Simulation summary

compound	symmetry	functional	result
CeRhSb	Pnma	r²SCAN	ΔE_hull 0.0 meV/atom; atomisation energy per atom 5.07 eV atom⁻¹; density of states at the Fermi level 0.98 per eV per atom; γ_band 6.93 mJ/(mol K²); density 8.95 g/cc
La2Rh2Al3	C2/m	r²SCAN	ΔE_hull 25 meV/atom; atomisation energy per atom 5.04 eV atom⁻¹; density of states at the Fermi level 0.59 per eV per atom; γ_band 9.73 mJ/(mol K²); density 6.41 g/cc
Hf2NbAl	P4/mmm	r²SCAN	ΔE_hull 46 meV/atom; atomisation energy per atom 5.91 eV atom⁻¹; density of states at the Fermi level 0.68 per eV per atom; γ_band 6.36 mJ/(mol K²); density 10.24 g/cc; spin-orbit-corrected formation energy per atom -0.227 eV atom⁻¹
Ag3SnI2F6	C2/m	r²SCAN	ΔE_hull 22 meV/atom; atomisation energy per atom 3.22 eV atom⁻¹; density of states at the Fermi level 0.44 per eV per atom; γ_band 12.5 mJ/(mol K²); density 5.70 g/cc; spin-orbit-corrected formation energy per atom -1.577 eV atom⁻¹